Computed values

* (1 1 0)-oriented AgO₄PdRh surface [Imma], Ag-terminated, with 2 O beneath: r2SCAN meta-GGA workfunction 4.58 eV